DFT results

1. BaCd2Ti2O7 (No. 44): r²SCAN+SOC valence spin splitting 7 meV, conduction spin splitting 0.00 meV
2. SrIrInSn (No. 160): r2SCAN meta-GGA quadrupole coupling size (In) 182 MHz, highest NQR line (In) 30.3 MHz, field gradient Vzz (Sn) 21.8 ×10²¹ V/m², field gradient's asymmetry (Sn) 0.00
3. Bi4SnS7 (No. 8): r²SCAN+rVV10 shifted to the HSE06 gap calculated onset above band gap 0.09 eV, onset of direct absorption at 10 per μm 1.30 eV, direct absorption at 589 nm 31 per μm, efficiency of an ideal solar cell 0.5 μm thick by direct absorption 22.4 %
4. In3Ga2N4As (R3m): PET-OMAD-S (machine-learned potential) volume 15.9 Å³ per atom
5. melt-quenched amorphous AlBOx (Al:B = 50:50): r²SCAN+rVV10 (remark: a learned potential made the glass; this method failed its lab check; its conductivities tend to be low) Allen-Feldman thermal conductivity (600 K) 1.15 W/(m K)
6. Ag2PdF4 (I4/mmm): r2SCAN meta-GGA gap slope with pressure 2.4 meV/GPa, calculated gap slope with log volume -0.12 eV, calculated least direct gap slope with log volume 3.26 eV, hydrostatic bulk modulus 48.5 GPa
7. RbFeS2 (C2/c), at 600 K: r²SCAN+rVV10 cubic forces at classical thermal displacements percent of harmonic 30, four phonon percent of heat carrying phonons scattering 21, tunnelling percent of conductivity 14
8. BaHfS3 (No. 62), at 300 K: r2SCAN meta-GGA frequency below which heat is carried (50%) 49 cm-1, frequency below which heat is carried (90%) 132 cm-1